Calculations on Cu3Au3Nb2Se8 (R3m) (temperature: 300) with Boltzmann equation in PET-OMAD, on a structure that the potential relaxed and DFT didn't yield a mean LTC at 300 K (phonon Boltzmann equation, machine-learned force field) of 0.48 W/(m K), a lattice thermal conductivity along the most conductive direction at 300 K from the Boltzmann transport equation with a machine-learned potential of 0.53 W/(m K), a MLIP-BTE phonon thermal conductivity at 300 K, minimised over all directions of 0.46 W/(m K), a κph anisotropy ratio (max/min, 300 K, MLFF + BTE) of 1.16, an average isotopically pure lattice thermal conductivity at 300 K (BTE, machine-learning potential) of 0.49 W/(m K) and a MLIP-predicted mean relative line width of the phonon modes at 300 K from the Peierls-Boltzmann equation of 4.50 %.
With Boltzmann equation in PET-MAD, on a structure that the potential relaxed and DFT didn't, we obtain for HgAs2O6 (P-31m, no. 162) (temperature: 300, grain: 50) a mean LTC at 300 K (phonon Boltzmann equation, machine-learned force field) of 8.20 W/(m K), a lattice thermal conductivity along the most conductive direction at 300 K from the Boltzmann transport equation with a machine-learned potential of 10.55 W/(m K), a MLIP-BTE phonon thermal conductivity at 300 K, minimised over all directions of 3.50 W/(m K), a κph anisotropy ratio (max/min, 300 K, MLFF + BTE) of 3.02, an average isotopically pure lattice thermal conductivity at 300 K (BTE, machine-learning potential) of 8.23 W/(m K) and a MLIP-predicted mean relative line width of the phonon modes at 300 K from the Peierls-Boltzmann equation of 1.12 %.